DFT results

| Crystal | Space group | Functional | Remark | Result |
|---|---|---|---|---|
| monoclinic Ba$_{3}$Ag$_{2}$Si$_{4}$ | C2/m | r2SCAN | - | E$_{hull}$ 67 meV per atom; energy of cohesion 3.82 eV per atom; total DOS at the Fermi energy 0.55 per eV per atom; Sommerfeld parameter γ from the bare DOS at E$_{F}$ 11.70 mJ/(mol K²); density ρ 5.01 g/cm³ |
| trigonal HfB$_{2}$O$_{5}$ | P3$_{1}$ | harmonic phonons in HSE06 (as a correction to r²SCAN's) | - | ω$_{upper}$/ω$_{lower}$ of the lowest phonon gap (HSE06, 1 if none) 1.01; ZPE (HSE06) 112.4 meV per atom; S$_{vib}$ (298 K, HSE06) 93.6 J/(mol K); heat capacity at 298 K in the harmonic approximation (HSE06) 108.8 J/(mol K) |
| tetragonal Ti$_{4}$MoAu$_{3}$ | P4/mmm | r2SCAN | - | E$_{hull}$ 53 meV per atom; energy of cohesion 4.70 eV per atom; total DOS at the Fermi energy 0.87 per eV per atom; Sommerfeld parameter γ from the bare DOS at E$_{F}$ 16.40 mJ/(mol K²); density ρ 10.85 g/cm³; ΔE$_{f}$ with SOC -0.398 eV per atom |
| amorphous Co75Si15B10 | - | r2SCAN | a learned potential made the glass; some cells are partly ordered | vibrational entropy at 300 K 3.08 k_B per atom; ZPVE 46.4 meV per atom |